compound	space group	functional	result
monoclinic barium hexaselenohypodiphosphate	No. 14	r2SCAN+rVV10	nearest neighbours (P–Se) 2.18 Å; nearest neighbours (Ba–Se) 3.35 Å
rhombohedral CaBiFe2O6	No. 146	r2SCAN+U	elastic constant (C11) 273 GPa; elastic constant (C12) 135 GPa; elastic constant (C13) 85.5 GPa; elastic constant (C33) 173 GPa; elastic constant (C44) 63.9 GPa; elastic constant (C14) 9.3 GPa